Q: What does DFT (r2SCAN) give for rhombohedral Li4H [R-3m]?
A: The cell volume V (hexagonal axes, Z = 3) is 227.8 Å³.

Task: estimate the HISS+SOC result for Zr2AlC MAX phase.
Answer: unit cell volume 137.2 Å³, number of atoms in the cell 8 and volume per atom 17.16 Å³

Q: What does hybrid DFT (HSE06) give for orthorhombic Mg2NiGa3 [Pmm2]?
A: The conventional cell volume (6 atoms) is 102.1 Å³.

Q: What does DFT (r2SCAN) give for monoclinic Ba4Ti2O7 [C2/m]?
A: The volume of the unit cell (26 atoms) is 434.2 Å³.

Q: What does DFT (r2SCAN) give for monoclinic ZrNbIr10 [C2/m]?
A: The volume of the unit cell (Z = 2) is 357.2 Å³.

Task: estimate the DFT (PBEsol) result for alpha-PbO2-type GeO2 [Pbcn].
Answer: cell volume V (Z = 4) 110.8 Å³

Task: estimate the PET-MAD-S 1.6 (machine-learned potential) result for orthorhombic SnGeSi6 [Amm2].
Answer: volume of the conventional unit cell 354.3 Å³ and number of formula units Z 2

Task: estimate the AM05 result for Zn5S4Te [I-4m2] (remark: doubtful: the pseudopotential, basis or grid may have caused an error).
Answer: unit-cell volume 435.4 Å³ and number of formula units Z 2

Task: estimate the DFT (PBEsol) result for monoclinic Sc3InGa2N6 [C2].
Answer: unit-cell volume 261.1 Å³ and number of atoms in the cell 24

Task: estimate the r2SCAN+rVV10 result for α-Ga2O3.
Answer: cell volume V (hexagonal axes) 287.4 Å³ and number of formula units Z 6

Task: estimate the DFT (r2SCAN) result for cubic UNi4Cu [F-43m].
Answer: unit cell volume 311.0 Å³ and number of formula units Z 4

Task: estimate the DFT (r2SCAN) result for MgB2GeO6 [R-3].
Answer: volume of the conventional unit cell (hexagonal axes, Z = 3) 260.6 Å³ and volume per atom 8.685 Å³

Task: estimate the DFT (r2SCAN) result for LaCuN [P4/nmm].
Answer: unit cell volume 102.0 Å³ and number of atoms in the cell 6

Task: estimate the PET-MAD-S 1.6 (machine-learned potential) result for rock-salt SnTe.
Answer: unit cell volume (Z = 4) 260.5 Å³

Q: What does LAK give for trigonal TiTaCN [P31m]?
A: The volume of the unit cell (12 atoms) is 141.0 Å³.

Q: What does DFT (r2SCAN) give for VMnCoGe [F-43m]?
A: The unit-cell volume is 190.4 Å³ and the number of formula units Z is 4.